| crystal | symmetry | system | theory | remark | result |
|---|---|---|---|---|---|
| CdCl3H3O | Pnma | (1 0 1) facet, terminated by Cl over 2 Cl, from the bulk band edges | HSE | - | surface electron affinity 3.5 eV |
| Ni3PdV2 | Pmm2 | - | r²SCAN | - | mean Bader charge (V) 1.05 e; mean Bader charge (Ni) -0.45 e; mean Bader charge (Pd) -0.73 e |
| CsTmZnTe3 | Cmcm | Cs on Tm's site, in the growth that favours it most | r2SCAN+rVV10 with HSE06 band edges | further charges may be stable | formation energy with Fermi level in mid gap 1.48 eV |
| Cs2Hg3Se4 | Ibam | - | r2SCAN+rVV10 | - | bulk over shear modulus 2.21; longitudinal sound speed 2.42 km/s; transverse sound speed 1.28 km/s; mean sound speed 1.44 km/s; Debye temperature 134 K; minimum lattice thermal conductivity 0.27 W/(m K) |